Ta7Pt (space group I4/mmm) by PBEsol → B_0 225 GPa
YScO3 (space group Pnma) by r²SCAN → mean onsite force constant of the yttrium atoms 217 N/m, mean onsite force constant of the scandium atoms 279 N/m, mean onsite force constant of the oxygen atoms 176 N/m
SnIr3Te5 (space group P2/m) by r²SCAN → main component V_zz of the EFG tensor at Sn 27.9 ×10²¹ V/m², η_Q(Sn) 0.10
ZrGa2 (space group I4_1/amd) by r²SCAN → main component V_zz of the EFG tensor at Zr -1.84 ×10²¹ V/m², η_Q(Zr) 0.63, Zr quadrupolar coupling constant C_Q (absolute value) 7.81 MHz, highest ν_NQR(Zr) 2.20 MHz
rock-salt CdS (space group Fm-3m), S on Cd's site, in the growth that favours it most by r2SCAN with HSE06 band edges (remark: further charges may be stable) → defect formation energy with E_F halfway between the VBM and CBM 1.11 eV
film of AlB2-type YSi2(11-20) on tetragonal Ga2Te5(100) by r2SCAN+rVV10 → minimum distance across the interface d_min 2.62 Å, interface dipole -1.79 eV
Zr4PbGe (space group Imma) by HSE06 → heat of formation -0.49 eV atom⁻¹
CrPd5As (space group P4/mmm) by r²SCAN → largest sphere-integrated spin magnetic moment 3.54 μB
PmAgCr2O8 (space group I-4m2) by r²SCAN → m_e* in the ab plane 1.5 m_e, electron effective mass m_e* along the c direction 1.7 m_e
CuPtF6 (space group P-1) by r²SCAN → elastic constant C45 -10.2 GPa, elastic constant C46 -5.7 GPa, elastic constant C56 7.8 GPa
SrYCuTe2S (space group Cmcm), CB electrons by r2SCAN+SOC (remark: The undoped crystal's own electrons and holes change the coefficient by 10 μV/K or more up to 10¹⁸ per cm³ at 900 K, and the second set's often at heavier doping and lower temperature too. Those values hang on the gap, and on giving electrons and holes the same relaxation time. r2SCAN usually makes a gap too narrow. HSE06 gives these bands a gap of 1.04 eV) → peak thermoelectric power factor per relaxation time at 300 K 3.2 ×10¹⁰ W/(m K² s), peak thermoelectric power factor per relaxation time at 600 K 8.7 ×10¹⁰ W/(m K² s), peak thermoelectric power factor per relaxation time at 900 K 16 ×10¹⁰ W/(m K² s)
AgPSe3 (space group P2_1/c) by r2SCAN+rVV10 → Ag 4d projected DOS at the Fermi level (states/eV per Ag atom) 0.12, P 3p projected DOS at the Fermi level (states/eV per P atom) 0.017, Se 4p projected DOS at the Fermi level (states/eV per Se atom) 0.26
Nb3MoC4 (space group I4/mmm), lattice fixed to that of Zr3MoC4 by PBEsol → theoretical energy gap 0.00 eV
BaMg2Si2O7 (space group C2/c) by r2SCAN shifted to the HSE06 gap → lowest photon energy with direct absorption coefficient α_dir ≥ 1 μm⁻¹ 6.97 eV, theoretical absorption threshold measured from the band-gap energy 0.49 eV, lowest photon energy with direct absorption coefficient α_dir ≥ 10 μm⁻¹ 7.89 eV, direct optical absorption coefficient α at λ = 589 nm 0.00 per μm, limiting efficiency of a 0.5-micrometre-thick solar cell based on the direct absorption spectrum 0.0 %
Tl3ScNp2Te6 (space group C2/m) by r2SCAN+rVV10 shifted to the HSE06 gap → theoretical absorption threshold measured from the band-gap energy 0.51 eV, lowest photon energy with direct absorption coefficient α_dir ≥ 10 μm⁻¹ 1.76 eV, direct optical absorption coefficient α at λ = 589 nm 17 per μm, limiting efficiency of a 0.5-micrometre-thick solar cell based on the direct absorption spectrum 18.8 %
KAg2AsCl6 (space group R-3) by PBEsol → Hill-averaged shear modulus G_H 6.12 GPa, VRH-averaged elastic modulus E 16.34 GPa, c11 34.33 GPa, c12 18.81 GPa, c13 9.71 GPa
AgIn(SO4)2 (space group C2/m), Cl on O's site, site 4i at 0.27 0 0.11, in the growth that favours it most by r2SCAN with HSE06 band edges → defect formation energy with E_F halfway between the VBM and CBM 2.28 eV
Sm2SeCl4 (space group C2/c) by r2SCAN+rVV10 (remark: 4f levels left out) → energy above the ground-state hull 20 meV per atom, crystal density 4.95 g cm⁻³
ordered Mg0.5Zn0.5Se (space group Pmc2_1), Al_Zn center by HSE06 → trap level E_t − E_v (+1/0) 2.96 eV, trap depth E_c − E_t (+1/0) 0.04 eV
HfZrCo4 (space group F-43m) by HSE06 (remark: without LO-TO splitting) → maximum zone-center phonon frequency (no LO-TO splitting) 325 1/cm
PdBiSb (space group P4/nmm), Sb-121 Mossbauer data by r2SCAN+rVV10 → Sb isomer shift relative to InSb -2.55 mm/s, quadrupole coupling eQV_zz at the Sb site 3.06 mm/s, main component V_zz of the EFG tensor at Sb -6.97 ×10²¹ V/m², η_Q(Sb) 0.00
Mg2ScWS3O3 (space group P1) by r²SCAN → volume per atom 15.8 Å³/atom
Y4S3 (space group R-3m) by r2SCAN+rVV10 → imaginary part of the interband dielectric function at 0.5 eV 72, imaginary part of the interband dielectric function at 0.75 eV 56, imaginary part of the interband dielectric function at 1 eV 38, imaginary part of the interband dielectric function at 1.25 eV 35, imaginary part of the interband dielectric function at 1.5 eV 20, imaginary part of the interband dielectric function at 2 eV 8.3
Ba3Al2P4 (space group Pnma) by r2SCAN+SOC → 900 K conductivity-to-relaxation-time ratio (undoped) 0.00039 ×10¹⁸ per Ω m s